Simulation summary

Compound, Space group, Theory, Remark, Result
VCrRu2, P4/mmm, r2SCAN-L, -, volume of the conventional unit cell (4 atoms) 54.01 Å³
Ge₃Si, Cm, MACE-MPA-0 (machine-learned potential), -, volume of the conventional unit cell 540.2 Å³; number of formula units Z 6
La3MnAl2O9, P4/mmm, PET-OMat-S (machine-learned potential), -, volume of the unit cell (15 atoms) 171.7 Å³
ruthenium cobalt silicide (Ru₆CoSi₇), P4/mmm, MACE-MPA-0 (machine-learned potential), -, cell volume 172.8 Å³; number of atoms in the cell 14
Zr6C5O, C2/m, DFT-r2SCAN, -, cell volume V (Z = 2) 310.2 Å³
nickel silver oxide (Ni₃Ag₃O₄), R3̄m, DFT-PBEsol, doubtful, "cell volume V (hexagonal axes, 30 atoms) 405.7 Å³"
aluminum niobium vanadium telluride (Al₂NbVTe₆), P1̄, r2SCAN+rVV10, -, volume of the unit cell (80 atoms) 2383 Å³; volume per atom 29.79 Å³
GaCl₃ (gallium chloride), C2/m, r2SCAN+D4, -, volume of the conventional unit cell 465.4 Å³; number of formula units Z 4
ordered Rb₀.₇₅Li₀.₂₅O₂, I4/mmm, DFT-HSE06, -, conventional cell volume 431.3 Å³; number of atoms in the cell 24; volume per atom 17.97 Å³
Co2ZrTi2Ge4, C2/m, DFT-PBEsol, -, conventional cell volume 266.3 Å³; number of atoms in the cell 18; volume per atom 14.79 Å³
hexagonal-diamond germanium, -, Tersoff (force field), -, volume of the unit cell 90.50 Å³; number of atoms in the cell 4
intermetallic Ta₂NiRh₅, Pbam, revTPSS, -, conventional cell volume (Z = 2) 222.2 Å³; volume per atom 13.89 Å³
MgZnCdSe3, P1, MACE-MPA-0 (machine-learned potential), -, unit-cell volume 322.6 Å³; number of formula units Z 2
TlIH6, R-3m, WC, -, unit cell volume (hexagonal axes) 273.2 Å³; number of formula units Z 3
barium zinc antimonide (BaZn₂Sb₂), Pnma, r2SCAN+rVV10, -, cell volume (20 atoms) 547.8 Å³
ordered In₀.₅Al₀.₅Sb, P4̄m2, revPBE, -, volume of the unit cell 134.3 Å³; number of atoms in the cell 4
barium zirconium tin oxide (Ba₃ZrSn₂O₉), Cmmm, DFT-PBE, -, volume of the conventional unit cell 445.6 Å³; number of formula units Z 2; volume per atom 14.85 Å³
tetragonal uranium disilicide, -, DFT (LDA), -, volume of the unit cell (Z = 4) 205.2 Å³
indium scandium oxide (In₃ScO₆), R3, SevenNet-l3i5 (machine-learned potential), -, "volume of the unit cell (hexagonal axes, Z = 3) 388.1 Å³"
lithium copper telluride (Li₈Cu₆Te₇), R3, r2SCAN+rVV10, -, unit cell volume (hexagonal axes) 1188 Å³; number of atoms in the cell 63
yttrium niobium selenide (YNbSe₄), C2/c, DFT-r2SCAN, -, unit cell volume 597.7 Å³; number of atoms in the cell 24
intermetallic Sr₂Ag₄Ga₃Sn, P4̄m2, DFT-r2SCAN, -, unit cell volume 227.0 Å³; number of formula units Z 1
Cs₂Cd₂SPo₂, C2/m, PET-MAD-S 1.6 (machine-learned potential), -, unit cell volume 549.1 Å³; number of formula units Z 2
lithium calcium copper arsenide (Li₃Ca₂Cu₂As₃), P6₃/mmc, r2SCAN+rVV10, -, unit cell volume 354.0 Å³; number of formula units Z 2